DFT results

- Al3CuAs2Se2 in #115: r²SCAN hole Fröhlich parameter αh 0.471, binding energy of the hole polaron 21 meV, average LO phonon energy 43 meV
- ZnBeSe2 in Pmc21: r²SCAN hole Fröhlich parameter αh 0.767, binding energy of the hole polaron 32 meV, average LO phonon energy 42 meV
- potassium zirconium tin fluoride (KZrSnF7) in #53: r²SCAN hole Fröhlich parameter αh 10.6, average LO phonon energy 46 meV
- Mg2V2O7 in C2/m: r²SCAN hole Fröhlich parameter αh 5.73, average LO phonon energy 61 meV
- hafnon (HfSiO4): r²SCAN hole Fröhlich parameter αh 4.22, binding energy of the hole polaron 346 meV, average LO phonon energy 77 meV
- gamma-WBi2O6: r²SCAN hole Fröhlich parameter αh 5.54, average LO phonon energy 54 meV
- BiGa2S4 in P4/nnc: r²SCAN hole Fröhlich parameter αh 2.64, binding energy of the hole polaron 78 meV, polaron effective mass mp* (holes) 3.3 m_0, average LO phonon energy 28 meV
- GaVO4 in C2/m: r²SCAN hole Fröhlich parameter αh 4.14, binding energy of the hole polaron 315 meV, average LO phonon energy 73 meV
- calcium magnesium oxide (CaMgO2) in #59: r²SCAN hole Fröhlich parameter αh 4.68, binding energy of the hole polaron 324 meV, average LO phonon energy 64 meV